{"compound": "monoclinic V3WCr(001)", "space_group": "C2/m", "system": "5.8 Å thick film", "method": "r2SCAN meta-GGA", "⟨d_NN⟩ [angstrom]": 2.422, "slab thickness d between the centres of the outermost atoms [angstrom]": 4.832, "shortest nearest-neighbor distance [angstrom]": 2.375}
{"compound": "TiRu2RhAl2", "space_group": "Cmmm", "system": "+2.4% uniaxial strain along [010], other dimensions held", "method": "r2SCAN meta-GGA", "⟨d_NN⟩ [angstrom]": 2.621, "minimum first-shell distance around Ru [angstrom]": 2.620, "first-shell Ru bond distance (max.) [angstrom]": 2.630}